[vdW-DF-cx] ZrTaSnSe6 (P3m1): cell volume V (Z = 1) = 214.2 Å³, volume per atom = 23.80 Å³
[r2SCAN meta-GGA] triclinic Ag5CuV2O8 (P1, triclinic): cell volume V = 221.8 Å³, number of formula units Z = 1
[DFT-LDA] orthorhombic InGaMgO4 (Imma, orthorhombic): cell volume V (28 atoms) = 321.9 Å³, volume per atom = 11.50 Å³
[r2SCAN meta-GGA] rhombohedral BiScO3 (R3m, rhombohedral): cell volume V (hexagonal axes) = 220.2 Å³, number of atoms in the cell = 15